First-principles data

Task: estimate the DFT (r2SCAN) result for GaAl4P5 (Cmc21).
Answer: cell volume V 820.4 Å³ and number of atoms in the cell 40

Q: What does SevenNet-0 (machine-learned potential) give for TiNi2Au intermetallic (P4/mmm)?
A: The cell volume V (4 atoms) is 54.19 Å³.

Q: What does BEEF-vdW give for In7P4Sb3 (R3m)?
A: The cell volume V (hexagonal axes, 42 atoms) is 1307 Å³.

Task: estimate the SevenNet-l3i5 (machine-learned potential) result for the potassium bismuth fluoride KBiF6 (R-3).
Answer: cell volume V (hexagonal axes) 417.7 Å³ and number of atoms in the cell 24

Task: estimate the DFT (r2SCAN) result for Li2Cu2Si (R-3m).
Answer: cell volume V (hexagonal axes) 182.2 Å³ and number of formula units Z 3

Task: estimate the GFN1-xTB (tight binding) result for Ge2Si3Sn (Imm2).
Answer: cell volume V (Z = 2) 290.2 Å³

Task: estimate the DFT-LDA result for the indium selenide In4Se3 (Pnnm).
Answer: cell volume V 728.8 Å³, number of formula units Z 4 and volume per atom 26.03 Å³

Task: estimate the optB88-vdW result for S2Te2TiW (P-6m2).
Answer: cell volume V (Z = 1) 134.3 Å³

Task: estimate the DFT (r2SCAN) result for Ca2FeO3Br (P4/nmm).
Answer: cell volume V (Z = 2) 220.5 Å³ and volume per atom 15.75 Å³

Task: estimate the DFT-LDA result for Ta2VTiSi4 (Pmm2).
Answer: cell volume V 115.0 Å³ and number of atoms in the cell 8

Q: What does rev-vdW-DF2 give for S5SeW3 (Cm)?
A: The cell volume V (18 atoms) is 332.1 Å³.

Task: estimate the hybrid DFT (HSE06) result for the cesium beryllium oxide Cs2BeO2 (C2/m).
Answer: cell volume V 469.2 Å³ and number of formula units Z 4

Q: What does DFT (r2SCAN) give for MgPt7In2P2 (I4/mmm)?
A: The cell volume V is 439.4 Å³ and the number of formula units Z is 2.

Q: What does DFT (r2SCAN) give for Mg3Pt2Ga3 intermetallic (Cmcm)?
A: The cell volume V (Z = 4) is 570.6 Å³ and the volume per atom is 17.83 Å³.

Task: estimate the r²SCAN+D3(BJ) result for HfSe2 (R-3m).
Answer: cell volume V (hexagonal axes) 231.2 Å³ and number of formula units Z 3

Q: What does DFT (PBEsol) give for the hafnium oxide HfO2 (Pnma)?
A: The cell volume V is 247.2 Å³ and the number of atoms in the cell is 12.

Task: estimate the DFT (PBE) result for Ru2RhPt intermetallic (P4mm).
Answer: cell volume V 56.88 Å³ and number of atoms in the cell 4

Task: estimate the DFT (r2SCAN) result for the gallium aluminum arsenide Ga3AlAs4 (P3m1).
Answer: cell volume V 182.5 Å³ and number of formula units Z 1

Task: estimate the r²SCAN+rVV10 result for Ag2BaSbTe4 (I222).
Answer: cell volume V 536.6 Å³, number of formula units Z 2 and volume per atom 33.54 Å³

Task: estimate the r²SCAN+rVV10 result for CN4Th2 (Fmmm).
Answer: cell volume V 435.1 Å³ and number of formula units Z 4

Task: estimate the r²SCAN+rVV10 result for S2SeTl6 (P31m).
Answer: cell volume V 265.1 Å³ and number of formula units Z 1

Task: estimate the PET-OMAD-S (machine-learned potential) result for the potassium magnesium lead iodide K2MgPbI6 (Fm-3m).
Answer: cell volume V (Z = 4) 1716 Å³

Task: estimate the DFT (r2SCAN) result for the zirconium titanium boride ZrTiB4 (Immm).
Answer: cell volume V 113.6 Å³ and number of formula units Z 2

Task: estimate the PET-OMat-S (machine-learned potential) result for the titanium niobium silicide TiNbSi4 (F222).
Answer: cell volume V 348.0 Å³, number of formula units Z 4 and volume per atom 14.50 Å³

Task: estimate the DFT (r2SCAN) result for Fe2Ni4S3Se (Cm).
Answer: cell volume V 249.0 Å³ and number of formula units Z 2

Task: estimate the LAK result for the lead tin germanide Pb2SnGe (P-4m2).
Answer: cell volume V 153.5 Å³ and number of formula units Z 1

Q: What does DFT (r2SCAN) give for ZrNiRhPt (Pmmm)?
A: The cell volume V is 59.36 Å³ and the number of formula units Z is 1.

Q: What does PET-OMAD-S (machine-learned potential) give for YPtAg2 (I4/mmm)?
A: The cell volume V (Z = 2) is 145.7 Å³ and the volume per atom is 18.21 Å³.

Q: What does DFT-LDA give for Li2YLuS4 (I-4m2)?
A: The cell volume V is 299.5 Å³ and the number of atoms in the cell is 16.

Q: What does MACE-MPA-0 (machine-learned potential) give for the tungsten vanadium carbide WVC2 (Pmm2)?
A: The cell volume V (4 atoms) is 39.35 Å³.

Task: estimate the DFT (PBEsol) result for In2PAs (P-4m2).
Answer: cell volume V 214.2 Å³, number of formula units Z 2 and volume per atom 26.78 Å³

Task: estimate the MACE-MPA-0 (machine-learned potential) result for Pb2ZnSe3 (I4/mmm).
Answer: cell volume V (Z = 2) 342.5 Å³